Task: estimate the r2SCAN meta-GGA result for KNaAg2Cl4 (Cmmm) (remark: without LO-TO splitting).
Answer: maximum zone-center phonon frequency (no LO-TO splitting) 229 cm-1